Calculated properties

Compound	Symmetry	Method	Result
V7Ge	Pm-3	DFT-r2SCAN	conventional cell volume (8 atoms) 106.5 Å³
Cu2TiO4	I41/amd	DFT-r2SCAN	unit-cell volume (Z = 4) 317.5 Å³
V2HfTa2C5	Immm	DFT-PBEsol	cell volume V 208.3 Å³; number of formula units Z 2
TaNbGeSi3	P4mm	DFT-r2SCAN	unit-cell volume (6 atoms) 89.83 Å³; volume per atom 14.97 Å³
K2TlScCl6	P4/mmm	rev-vdW-DF2	unit cell volume 325.8 Å³; number of atoms in the cell 10
Ti2PbN	R-3m	DFT-HSE06	unit cell volume (hexagonal axes, Z = 3) 181.4 Å³
Ba4LiAg3Hf2S10	P1	DFT-PBEsol	volume of the unit cell (20 atoms) 468.4 Å³
TiVSi2	Immm	DFT-PBEsol	volume of the unit cell (8 atoms) 107.9 Å³; volume per atom 13.49 Å³
NaLiAl2O4	C2/m	DFT-PBEsol	unit cell volume 141.6 Å³; number of atoms in the cell 16
ordered Hg0.5Zn0.5S	R3m	PBE+D3(BJ)	unit-cell volume (hexagonal axes, 12 atoms) 271.8 Å³
SrCu4O3	Pbcn	DFT-r2SCAN	unit cell volume 892.2 Å³; number of formula units Z 8
Cd4SeS3	P-43m	PET-OMat-S (machine-learned potential)	volume of the unit cell 216.4 Å³; number of atoms in the cell 8; volume per atom 27.06 Å³